Computed values

Task: estimate the r2SCAN meta-GGA result for monoclinic Mn$_2$Al$_9$ [P2$_1$/c].
Answer: G 45.7 GPa, E-modulus 114 GPa, Poisson's ratio (μ) 0.25, crystallographic density D$_x$ 3.46 g/cc, bulk modulus B 74.4 GPa and universal elastic anisotropy (A$_U$) 0.53

Task: estimate the r2SCAN meta-GGA result for tetragonal FeNiIr$_6$ [P4/mmm].
Answer: G 162 GPa, E-modulus 414 GPa, Poisson's ratio (μ) 0.28, crystallographic density D$_x$ 19.3 g/cc, bulk modulus B 310 GPa and universal elastic anisotropy (A$_U$) 0.36

Task: estimate the r2SCAN meta-GGA result for monoclinic Y$_3$Cu$_2$Sn$_4$ [C2/m].
Answer: G 38.6 GPa, E-modulus 99.4 GPa, Poisson's ratio (μ) 0.29, crystallographic density D$_x$ 6.92 g/cc, bulk modulus B 77.0 GPa and universal elastic anisotropy (A$_U$) 1.4

Q: What does r2SCAN+rVV10 give for C12H20N10O6Zn [P-1]?
A: The G is 7.3 GPa, the E-modulus is 20.0 GPa, the Poisson's ratio (μ) is 0.36, the crystallographic density D$_x$ is 1.70 g/cc, the bulk modulus B is 15.0 GPa and the universal elastic anisotropy (A$_U$) is 12.

Q: What does r2SCAN+rVV10 give for triclinic NaDyCl$_4$ [P$\bar{1}$]?
A: The G is 14 GPa and the E-modulus is 37 GPa.

Q: What does r2SCAN meta-GGA give for Ga8As7P [F-43m]?
A: The G is 48.9 GPa, the E-modulus is 120 GPa, the Poisson's ratio (μ) is 0.23, the crystallographic density D$_x$ is 5.15 g/cc, the bulk modulus B is 74.2 GPa and the universal elastic anisotropy (A$_U$) is 0.42.

Q: What does r2SCAN meta-GGA give for monoclinic Zr$_5$NbC$_6$ [C2/m]?
A: The G is 185 GPa, the E-modulus is 444 GPa, the Poisson's ratio (μ) is 0.20, the crystallographic density D$_x$ is 6.76 g/cc, the bulk modulus B is 244 GPa and the universal elastic anisotropy (A$_U$) is 0.01.

Q: What does r2SCAN meta-GGA give for NdAuAl [Pnma]?
A: The G is 38.6 GPa, the E-modulus is 101 GPa, the Poisson's ratio (μ) is 0.31, the crystallographic density D$_x$ is 9.18 g/cc, the bulk modulus B is 88.5 GPa and the universal elastic anisotropy (A$_U$) is 0.52.

Task: estimate the r2SCAN meta-GGA result for BaMg5Sb4 [P-3m1].
Answer: G 19 GPa and E-modulus 49 GPa

Task: estimate the r2SCAN meta-GGA result for monoclinic GaV$_3$O$_9$ [C2/c].
Answer: G 30 GPa and E-modulus 74 GPa

Task: estimate the r2SCAN meta-GGA result for hexagonal CaZn$_2$ [P6$_3$/mmc].
Answer: G 33.5 GPa, E-modulus 83.5 GPa, Poisson's ratio (μ) 0.24, crystallographic density D$_x$ 4.86 g/cc, bulk modulus B 54.5 GPa and universal elastic anisotropy (A$_U$) 0.14

Task: estimate the r2SCAN meta-GGA result for monoclinic Mg$_2$Rh$_4$Ga$_3$ [C2/m].
Answer: G 69.7 GPa, E-modulus 180 GPa, Poisson's ratio (μ) 0.29, crystallographic density D$_x$ 8.40 g/cc, bulk modulus B 139 GPa and universal elastic anisotropy (A$_U$) 0.17